Simulation summary

Task: estimate the HSE result for In$_{3}$BiSr$_{2}$O$_{8}$ (R3m).
Answer: calculated bandgap energy 3.5 eV

Q: What does r²SCAN give for the 151Eu Mössbauer spectrum of GaRuEu (P4/nmm)?
A: The Eu Mössbauer isomer shift with respect to EuF$_{3}$ is -5.1 mm/s, the electric quadrupole interaction parameter eQV_zz for europium is -0.68 mm/s, the zz component of the Eu electric-field-gradient tensor in its principal axis system is -0.54 ×10²¹ V/m² and the EFG asymmetry (Eu) is 0.00.

Task: estimate the r²SCAN result for ordered Ta$_{0.5}$Nb$_{0.5}$N (P$\bar{6}$).
Answer: V/N 11 A^3/atom

Q: What does r²SCAN give for Ga$_{2}$YLaO$_{6}$ (P4/mmm)?
A: The formation energy from the elements is -2.8 eV per atom.

Task: estimate the r2SCAN+U result for Fe$_{4}$MgP$_{12}$O$_{36}$ (P1).
Answer: J$_{s}$ 0.15 T and spin polarization at E$_{F}$ -100 %

Q: What does r²SCAN give for a (111)-oriented surface of gamma-Fe (outermost layer Fe, subsurface Fe)?
A: The specific surface energy is 2.4 J m-2.
In experiments on Fe (γ, Fm-3m), the mean surface energy is 2.15 J/m² (high temperature, printed temperature unit doubtful).

Q: What does r²SCAN give for a (100)-oriented surface of BiCoTi (F$\bar{4}$3m) (no spin) (remark: may be polar)?
A: The specific surface energy is 2.0 J m-2.

Task: estimate the r²SCAN result for Si(001) with a GdSi overlayer, with segregated Se.
Answer: interfacial energy 0.51 J m-2